DFT results

- rock-salt LuTe in Fm-3m, #225: DFT (PBE) net moment per formula unit 0.00 μB
- AlPO4 in C222, #21: DFT (r2SCAN) net moment 0.00 μB/formula unit
- Zr4Mo4Ge3C5 in P-3m1, #164: DFT (PBEsol) magnetic moment 0.00 μB per formula unit
- CrF3 (chromium fluoride) in R-3c, #167: revPBE (remark: in its own antiferromagnetic order) total magnetic moment 0.00 μB/formula unit
- intermetallic Ag4CoAl5 in P4/mmm, #123: DFT (r2SCAN) (remark: another spin order may be lower) net moment 0.87 μB per formula unit
- Ca7TlIn2N2 in Cmmm: r2SCAN+rVV10 net moment per formula unit 0.00 μB
- TiNb2Pb in P42/mmc: PBEsol+SOC magnetic moment per formula unit 0.30 μB
- Ir4Co4Si3Ge in Pm, #6: DFT (r2SCAN) (remark: another spin order may be lower) net magnetic moment 5.13 μB/formula unit
- intermetallic Ca2LaRh in Cmcm, #63: DFT (r2SCAN) net moment per formula unit 0.00 μB
- CsCaAs (cesium calcium arsenide) in P4/nmm, #129: DFT (r2SCAN) magnetic moment per formula unit 0.00 μB
- KLiMn2P2 (potassium lithium manganese phosphide) in P4/nmm, #129: DFT (r2SCAN) total magnetic moment 0.00 μB per formula unit
- CaZr2Se4 (calcium zirconium selenide) in P2/m, #10: DFT (r2SCAN) magnetic moment per formula unit 0.00 μB
- Ti6MnGe in P21/m: DFT (r2SCAN) net magnetic moment 0.00 μB/formula unit
- LaOs2Be2C (lanthanum osmium beryllium carbide) in P4/mmm, #123: DFT (r2SCAN) magnetic moment per formula unit 0.00 μB
- Tl2MnF6 in P4/nmm: r2SCAN+U total magnetic moment per formula unit 0.00 μB
- Cu3AuTiSe4 in P-43m: r2SCAN+rVV10 total spin moment per formula unit 0.00 μB
- CaEuNH in R3m, #160: DFT (r2SCAN) net moment 7.0 μB per formula unit
- V2B3 (vanadium boride) in Cmcm, #63: DFT (r2SCAN) total magnetic moment per formula unit 0.00 μB
- FePtNi2 in P4mm: DFT (PBE) (remark: another spin order may be lower) total spin moment per formula unit 4.33 μB
- Ag2Mo3Te3O16 in C2, #5: DFT (r2SCAN) total magnetic moment 0.00 μB per formula unit
- Tl2Cu2ZrTiTe6 in C2/m, #12: DFT (PBEsol) total spin moment 0.00 μB per formula unit
- YGa in Cmcm: SCAN magnetic moment per formula unit 0.2 μB
- TlLu6Sc5O18 (thallium lutetium scandium oxide) in P1, #1: hybrid DFT (HSE06) total magnetic moment 0.00 μB per formula unit
- HoScRe3Os in R3m: DFT (r2SCAN) (remark: 4f moments left out) total magnetic moment 0.00 μB per formula unit